According to r2SCAN meta-GGA, LaRhSbO6 [P312] has a lanthanum 5d occupation number per atom of 1.0, an occupied La 5d band center relative to the valence band maximum of -3.80 eV, a lanthanum 4f occupation number per atom of 0.2, an occupied La 4f band center relative to the valence band maximum of -2.72 eV, a rhodium 4d occupation number per atom of 6.9 and an occupied Rh 4d band center relative to the valence band maximum of -3.22 eV.